Calculations on tetragonal SnSi$_5$ in #119 with GGA-PBEsol yield a unit cell volume (12 atoms) of 266.0 Å³.

Calculations on hexagonal La$_2$RhAs$_2$ in #194 with PET-MAD-S 1.6 (machine-learned potential) yield a unit cell volume of 244.6 Å³, a number of formula units Z of 2 and a volume per atom of 24.46 Å³.